Calculated properties

crystal & symmetry & system & theory & remark & result \\
\hline
rhombohedral BaBiO3 & - & Sn replacing Bi (site 1 of 2), substituted fraction x = 1/6 & OFR2 & doubtful: it includes the strain energy of another functional's geometry & substitution energy -1.80 eV \\
Al2Ti7O15 & P-1, triclinic & - & hybrid DFT (HSE06) & - & calculated gap of one spin 1.23 eV \\
LiFe2F6 & P42nm, tetragonal & - & r2SCAN+U & - & bulk over shear modulus 2.28; longitudinal sound speed 5.74 km/s; transverse sound speed 3.02 km/s; mean sound speed 3.38 km/s; Debye temperature 449 K; minimum lattice thermal conductivity 1.3 W/(m K) \\
BaAu2O4 & I41/a, tetragonal & Cl replacing O, assuming phase equilibrium with the bulk decomposition products & r2SCAN with HSE06 band edges & further charges may be stable & formation energy with Fermi level at valence band top (charge +1) 1.34 eV; formation energy with Fermi level at valence band top (charge 0) 3.49 eV \\
Ni3Pt2Cu & C2/m, monoclinic & - & DFT (r2SCAN) & - & density 14 g/cm³ \\
Ag2AlBSe4 & I-4 & at 300 K & DFT (r2SCAN) & - & frequency below which heat is carried (50%) 37 cm-1; frequency below which heat is carried (90%) 140 cm-1 \\
ScPd3Au2 & Cmmm, orthorhombic & - & DFT (r2SCAN) & metallic, and in good metals electrons carry most of the heat & bulk over shear modulus 2.80; longitudinal sound speed 4.27 km/s; transverse sound speed 2.10 km/s; mean sound speed 2.36 km/s; Debye temperature 277 K; minimum lattice thermal conductivity 0.73 W/(m K) \\
VRh2Al3 & P4/mmm, tetragonal & - & DFT (r2SCAN) & - & elastic constant (C11) 284 GPa; elastic constant (C12) 109 GPa; elastic constant (C13) 134 GPa; elastic constant (C33) 219 GPa; elastic constant (C44) 132 GPa; elastic constant (C66) 98.1 GPa \\